Simulation summary

Compound; Space group; Method; abs. cross section per particle volume (small sphere in water, 400–700 nm) [μm²/μm³]; abs. cross section per particle volume (small sphere in water, 700–1350 nm) [μm²/μm³]
As4Ca2Ni3Pt; P-4m2; DFT-r2SCAN; 25; 5.6